{"compound": "MgLa2Zn3Al4", "space_group": "P-4m2", "system": "neutral Mg-on-Al antisite (site 2 of 3), 30-atom cell, from the pure elements", "method": "optPBE-vdW", "remark": "doubtful: it includes the strain energy of another functional's geometry", "defect formation enthalpy ΔH_f [eV]": 0.42}
{"compound": "C₁₂H₁₂ClN₃O₅", "space_group": "P1̄", "method": "r2SCAN+rVV10", "average electron effective mass [mₑ]": 3.10}
{"compound": "Fe₂CuGe₂ (013) surface", "space_group": "Pmma", "method": "DFT-r2SCAN", "E_surf [J/m²]": 1.52}
{"compound": "Sr₂Ag₃Ga", "space_group": "Fmmm", "method": "DFT-r2SCAN", "4d-projected local density of states at the Fermi level per eV per strontium atom": 0.69, "4d-projected local density of states at the Fermi level per eV per silver atom": 0.060, "4s-projected local density of states at the Fermi level per eV per gallium atom": 0.055, "4p-projected local density of states at the Fermi level per eV per gallium atom": 1.78}
{"compound": "ordered SiSe₀.₅S₁.₅", "space_group": "Cm", "system": "mobile holes (h⁺)", "method": "HSE06 with spin–orbit coupling", "S (900 K, doping 1e+18 cm⁻³) [uV/K]": 748, "S (900 K, doping 1e+19 cm⁻³) [uV/K]": 550, "S (900 K, doping 1e+20 cm⁻³) [uV/K]": 352, "S (900 K, doping 1e+21 cm⁻³) [uV/K]": 155}
{"compound": "LaLuO₃(001) (Pnma) with a CdSe(110) (F4̄3m) overlayer", "method": "r2SCAN+rVV10", "ideal work of separation (W_sep) [J/m²]": 1.17, "closest atomic contact across the interface [Å]": 2.17, "interface dipole (ID) [eV]": 1.01}
{"compound": "NbB(010) (Cmcm) deposited on Mg₃Nb₆O₁₁(011̄2) (P3̄m1)", "method": "r2SCAN+rVV10 with HSE06 band edges", "remark": "this method failed a lab check: a barrier's change between two metals on one substrate", "electron Schottky barrier [eV]": 0.43, "hole Schottky barrier [eV]": 0.75}
{"compound": "WAlIrN glass (atomic ratio W:Al:Ir:N = 41:13:13:33)", "method": "DFT-r2SCAN", "remark": "a learned potential made the glass; not converged", "thermopower at room temperature [uV/K]": 1.9}
{"compound": "LiScP₂O₇", "space_group": "P2₁", "method": "DFT-HSE06", "theoretical smallest direct band-gap energy E_g,dir [eV]": 7.18, "theoretical band-gap energy (incl. SOC) [eV]": 7.05}
{"compound": "KHo2CuSe4", "space_group": "Cmcm", "method": "DFT-HSE06", "remark": "4f levels left out", "theoretical VBM–CBM gap [eV]": 1.67}
{"compound": "ordered Ga₀.₇₅Al₀.₂₅Sb", "space_group": "P4̄3m", "system": "Cr_Ga", "method": "r2SCAN+rVV10 with HSE06 band edges", "(0/-) defect level above the top of the valence band [eV]": 0.33, "(0/-) defect level below the bottom of the conduction band [eV]": 0.73, "(-/2-) defect level above the top of the valence band [eV]": 0.86, "(-/2-) defect level below the bottom of the conduction band [eV]": 0.20}
{"compound": "HfH₂ deposited on AlN(0001)", "method": "r2SCAN with HSE06 band edges", "remark": "this method failed its lab check", "electron Schottky barrier [eV]": 1.45, "hole Schottky barrier [eV]": 4.15}
{"compound": "Ge₁₄Si₁₅P₃", "space_group": "P1", "method": "DFT-r2SCAN", "mean net atomic charge of Ge from Bader analysis [e]": -0.11, "mean net atomic charge of Si from Bader analysis [e]": 0.34, "mean net atomic charge of P from Bader analysis [e]": -1.17}
{"compound": "Y₃Ni₄Ge₂Si₂", "space_group": "Immm", "method": "DFT-r2SCAN", "imaginary dielectric function ε_2 (interband only) at 3 eV": 14, "imaginary dielectric function ε_2 (interband only) at 5 eV": 9.2}
{"compound": "Co(C2H8N2)(C2O4)", "space_group": "P-1", "method": "r2SCAN+rVV10", "E_exfol [meV Å⁻²]": 32.7, "E_exfol/atom [meV atom⁻¹]": 67, "ionization potential (IP) of the isolated layer [eV]": 4.99, "electron affinity of the monolayer [eV]": 3.10}
{"compound": "ZrO₂(110) (P2₁/c) with a CrO₂(100) (P4₂/mnm) overlayer", "method": "r2SCAN+rVV10", "closest atomic contact across the interface [Å]": 1.82, "interface dipole (ID) [eV]": 1.24}
{"compound": "Cu₇Ag", "space_group": "Pmmm", "method": "DFT-r2SCAN", "unscreened intraband plasma energy [eV]": 8.69, "localised surface plasmon Q factor (−ε_1/ε_2) for 633 nm light": 1.4, "opaque-surface solar absorptance α_sol [%]": 19, "luminous transmittance of a 10 nm thick film [%]": 41, "hyperbolic spectral bandwidth Δ(ħω) [eV]": 0.00, "mean ε2 over 800–2500 nm (interband only, no Drude term)": 3.0}
{"compound": "SbGaSeTe₂", "space_group": "R3m", "system": "at a pressure of 4 GPa", "method": "r2SCAN+rVV10", "V/N [A^3/atom]": 25.7}
{"compound": "NaNdS₂", "space_group": "R3̄m", "system": "mobile holes (h⁺)", "method": "r2SCAN with spin–orbit coupling", "S (300 K, doping 1e+18 cm⁻³) [uV/K]": 650, "S (300 K, doping 1e+19 cm⁻³) [uV/K]": 451, "S (300 K, doping 1e+20 cm⁻³) [uV/K]": 255, "S (300 K, doping 1e+21 cm⁻³) [uV/K]": 88}
{"compound": "TiRh2", "space_group": "Cmmm", "method": "LDA (VWN)", "average DOS within approximately ±0.2 eV of the Fermi level [states/eV per atom]": 0.709}
{"compound": "Hf₄SiN₂", "space_group": "Cmcm", "method": "DFT-r2SCAN", "unscreened intraband plasma energy [eV]": 2.89, "smallest principal Drude plasma energy ħω_p [eV]": 2.16, "lowest-energy plasmon [eV]": 18.74, "opaque-surface solar absorptance α_sol [%]": 46, "luminous transmittance of a 10 nm thick film [%]": 27, "hyperbolic spectral bandwidth Δ(ħω) [eV]": 0.00}
{"compound": "Hf2Rh2Ag", "space_group": "P4/mbm", "method": "DFT-r2SCAN", "small-sphere absorption in water over the 400–700 nm range [μm²/μm³]": 16, "small-sphere absorption in water over the 700–1350 nm range [μm²/μm³]": 6.7}
{"compound": "Eu₄Pa₃O₁₂", "space_group": "P1", "method": "DFT-r2SCAN", "magnetization [T]": 1.07, "spin polarisation at the Fermi level [%]": 100}
{"compound": "C7H7Cl2CuN7", "space_group": "P-1", "method": "r2SCAN+D3(BJ)", "remark": "without LO-TO splitting", "highest phonon wavenumber at q = 0 (without LO–TO splitting) [cm⁻¹]": 3182}
{"compound": "TaPd₂Pt₅", "space_group": "I4/mmm", "method": "DFT-r2SCAN", "worst-axis resistivity scaling figure of merit ρ_0 × λ [×10⁻¹⁶ Ω m²]": 21.6}
{"compound": "CeCm₃N₄", "space_group": "Cmmm", "method": "DFT-r2SCAN", "V/N [A^3/atom]": 16.0}
{"compound": "NaAgMnTe₃", "space_group": "P2₁/m", "method": "r2SCAN+rVV10", "magnetization [T]": 0.24, "spin polarisation at the Fermi level [%]": 41}
{"compound": "BaAuSbSe₃ (010) surface", "space_group": "P2₁/m", "system": "slab thickness = 4.1 Å", "method": "HISS+SOC", "remark": "doubtful: this k-mesh is coarse for a metal", "surface ionization energy [eV]": 5.36}
{"compound": "Ni₄Cu₃", "space_group": "I4/mmm", "method": "DFT-PBEsol", "formation enthalpy [eV atom⁻¹]": 0.02}
{"compound": "Mg₆Ir₅In", "space_group": "Cmmm", "method": "DFT-r2SCAN", "plasma frequency ω_p [eV]": 4.80, "r.m.s. Fermi speed [×10⁵ m/s]": 7.06, "electrical resistivity times electron MFP [×10⁻¹⁶ Ω m²]": 16.3, "lowest plasma frequency ω_p [eV]": 3.85, "largest principal value of ω_p [eV]": 5.36, "ρ_0λ along the best axis [×10⁻¹⁶ Ω m²]": 13.7}
{"compound": "Sr₂NI(0001) (R3̄m)/GaP(111)B (F4̄3m)", "method": "r2SCAN+rVV10 with HSE06 band edges", "barrier height for holes going from the film to the substrate [eV]": -1.76, "barrier height for electrons going from the substrate to the film [eV]": -1.17}
{"compound": "Ba₂TiS₄", "space_group": "P2₁/m", "system": "Cr_Ti", "method": "r2SCAN+rVV10 with HSE06 band edges", "number of unpaired electrons in the +2 charge state": 0.00, "number of unpaired electrons in the +1 charge state": 1, "number of unpaired electrons in the 0 charge state": 2, "number of unpaired electrons in the -1 charge state": 3, "number of unpaired electrons in the -2 charge state": 4}